First-principles data

Q: What does r²SCAN+U give for Li₅Cr₈Mo₃O₁₉ (P1)?
A: The net moment is 0.0 μB/atom.